Simulation summary

At the r²SCAN level, Zr3SiC (Cmcm) shows a volume of the unit cell (20 atoms) of 345.2 Å³.

According to HISS, Mn₂Co₃In (No. 65) (remark: doubtful) has a cell volume of 184.4 Å³, a number of formula units Z of 2 and a volume per atom of 15.37 Å³.

At the r²SCAN level, La₂Fe₂In (No. 71) shows a conventional cell volume (10 atoms) of 242.2 Å³ and a volume per atom of 24.22 Å³.

At the PBE level, K3SmAs2S8 (C2/c) shows a conventional cell volume (56 atoms) of 1656 Å³.

According to HSE06+D3, SeOF2 (P21/m) has a unit cell volume of 137.0 Å³ and a number of atoms in the cell of 8.

According to r²SCAN, Ti₄WBi₂ (No. 140) has a volume of the unit cell (28 atoms) of 589.7 Å³.

At the r²SCAN level, BaGaBi (No. 156) shows a unit-cell volume of 102.1 Å³ and a number of formula units Z of 1.

At the PBEsol level, LiSr₂CuBi₂ (No. 187) shows a unit cell volume of 165.1 Å³ and a number of atoms in the cell of 6.

At the PBE level, PdNiGe₂ (No. 31) shows a cell volume V (8 atoms) of 121.9 Å³ and a volume per atom of 15.24 Å³.

At the r²SCAN level, SmPd₂Ga (No. 62) shows a unit cell volume of 299.4 Å³, a number of atoms in the cell of 16 and a volume per atom of 18.71 Å³.

According to PBE, Pb₂Bi₂O₅ (No. 14) (remark: doubtful) has a unit cell volume (18 atoms) of 340.2 Å³.

At the MACE-MPA-0 (machine-learned potential) level, BiNi₂GaO₆ (No. 146) shows a cell volume (hexagonal axes, 30 atoms) of 336.7 Å³ and a volume per atom of 11.22 Å³.

According to r²SCAN, thallium metaphosphate (No. 114) has a unit-cell volume of 646.0 Å³ and a number of formula units Z of 8.

According to r2SCAN-L, Ba3SSe2 (Immm) has a volume of the conventional unit cell (12 atoms) of 420.2 Å³.

According to HSE06, MnFeAl4 (P4/mmm) has a volume of the unit cell of 76.69 Å³, a number of formula units Z of 1 and a volume per atom of 12.78 Å³.

At the PBEsol level, YAgO₂ (No. 194) shows a volume of the unit cell of 129.1 Å³ and a number of atoms in the cell of 8.